Computed values

According to RPBE, the (101) surface of Ba16Ga6O in C2 has a RPBE molecular adsorption energy of N2 of -0.82 eV.